First-principles data

formula	method	remark	valence-band offset (film minus the substrate) [eV]	conduction-band offset (film minus the substrate) [eV]
AgAlSe2(103) on an AgInSe2(103) substrate	r²SCAN+rVV10 with HSE06 band edges	not checked against measurements	-0.40	1.03
monoclinic Al2O3(100) on a NdScO3(101) substrate	r²SCAN+rVV10 with HSE06 band edges	4f levels left out	-0.72	-0.20